Simulation summary

U₃SrBa₂N₈ [#160] by DFT-r2SCAN → formation energy relative to the convex hull 21 meV/atom, crystal binding energy relative to isolated atoms 5.68 eV/atom, crystal density 7.36 g/cm³, formation enthalpy with spin-orbit coupling -1.400 eV/atom
ZrPbCs₂O₄ [#59] by DFT-r2SCAN → formation energy relative to the convex hull 78 meV/atom, crystal binding energy relative to isolated atoms 4.89 eV/atom, crystal density 5.56 g/cm³, formation enthalpy with spin-orbit coupling -2.204 eV/atom
Bi₂Tl₃SbTe₆ [#12] by r2SCAN+rVV10 → formation energy relative to the convex hull 1 meV/atom, crystal binding energy relative to isolated atoms 2.81 eV/atom, crystal density 7.76 g/cm³, formation enthalpy with spin-orbit coupling -0.247 eV/atom
Rb3SrNi2F9 [P-3m1] by r2SCAN+U → formation energy relative to the convex hull 32 meV/atom, crystal density 4.48 g/cm³
CoLa₆Br₁₀ [#2] by r2SCAN+rVV10 → formation energy relative to the convex hull 12 meV/atom, crystal binding energy relative to isolated atoms 4.51 eV/atom, crystal density 5.11 g/cm³
PdBaO₃ [#186] by DFT-r2SCAN → formation energy relative to the convex hull 16 meV/atom, crystal binding energy relative to isolated atoms 4.58 eV/atom, crystal density 6.42 g/cm³
NpCoMg₂O₆ [#146] by r2SCAN+U → formation energy relative to the convex hull 39 meV/atom, crystal density 6.41 g/cm³, formation enthalpy with spin-orbit coupling -2.741 eV/atom
ordered KI₀.₂₅Br₀.₇₅ [#221] by r2SCAN+rVV10 → formation energy relative to the convex hull 16 meV/atom, crystal binding energy relative to isolated atoms 3.09 eV/atom, crystal density 2.92 g/cm³, formation enthalpy with spin-orbit coupling -1.886 eV/atom
Sr₃SiO₅ [#130] by DFT-r2SCAN → formation energy relative to the convex hull 6 meV/atom, crystal binding energy relative to isolated atoms 5.91 eV/atom, crystal density 4.72 g/cm³
ZrBeCs₂Se₄ [#70] by r2SCAN+rVV10 → formation energy relative to the convex hull 64 meV/atom, crystal binding energy relative to isolated atoms 4.18 eV/atom, crystal density 4.16 g/cm³
HfCdLi₂F₈ [#82] by DFT-r2SCAN → formation energy relative to the convex hull 0.0 meV/atom, crystal binding energy relative to isolated atoms 4.89 eV/atom, crystal density 5.62 g/cm³, formation enthalpy with spin-orbit coupling -3.416 eV/atom
CrBeTlS₃ [#63] by DFT-r2SCAN → formation energy relative to the convex hull 41 meV/atom, crystal binding energy relative to isolated atoms 3.97 eV/atom, crystal density 5.08 g/cm³, formation enthalpy with spin-orbit coupling -0.905 eV/atom
Ag₃SbF₈ [#21] by r2SCAN+rVV10 → formation energy relative to the convex hull 129 meV/atom, crystal binding energy relative to isolated atoms 3.38 eV/atom, crystal density 5.00 g/cm³, formation enthalpy with spin-orbit coupling -1.754 eV/atom
Cs4(SH)2Se [I4/mmm] by r2SCAN+rVV10 → formation energy relative to the convex hull 29 meV/atom, crystal binding energy relative to isolated atoms 2.91 eV/atom, crystal density 3.74 g/cm³
ordered SrMg₀.₂₅Zn₀.₇₅ [#25] by DFT-r2SCAN → formation energy relative to the convex hull 37 meV/atom, crystal binding energy relative to isolated atoms 1.80 eV/atom, crystal density 3.55 g/cm³
gunningite (ZnSO₄·H₂O) by DFT-r2SCAN → formation energy relative to the convex hull 0.0 meV/atom, crystal binding energy relative to isolated atoms 4.02 eV/atom, crystal density 3.36 g/cm³ [experiment: density = 3.28 g/cm³ (288 K)]
CdGaAsS [R3m] by DFT-r2SCAN → formation energy relative to the convex hull 12 meV/atom, crystal binding energy relative to isolated atoms 3.05 eV/atom, crystal density 5.02 g/cm³
C₁₆H₁₂O₅Zn [#13] by r2SCAN+rVV10 → formation energy relative to the convex hull 159 meV/atom, crystal binding energy relative to isolated atoms 5.27 eV/atom, crystal density 1.78 g/cm³
BiTlMg [#62] by r2SCAN+rVV10 → formation energy relative to the convex hull 0.0 meV/atom, crystal binding energy relative to isolated atoms 2.44 eV/atom, crystal density 8.19 g/cm³, formation enthalpy with spin-orbit coupling -0.160 eV/atom
TiK₃Br₇ [#8] by r2SCAN+rVV10 → formation energy relative to the convex hull 79 meV/atom, crystal binding energy relative to isolated atoms 3.29 eV/atom, crystal density 3.35 g/cm³
RbEuO2 [R-3m] by DFT-r2SCAN → formation energy relative to the convex hull 0.0 meV/atom, crystal binding energy relative to isolated atoms 4.66 eV/atom, crystal density 6.22 g/cm³
NpCsF₆ [#148] by r2SCAN+U → formation energy relative to the convex hull 0.0 meV/atom, crystal density 5.23 g/cm³
CsRb3P2O7 [C2/m] by DFT-r2SCAN → formation energy relative to the convex hull 13 meV/atom, crystal binding energy relative to isolated atoms 4.67 eV/atom, crystal density 3.93 g/cm³
Fe2AlO2(BO3) [Pbam] by r2SCAN+U → formation energy relative to the convex hull 1 meV/atom, crystal density 4.48 g/cm³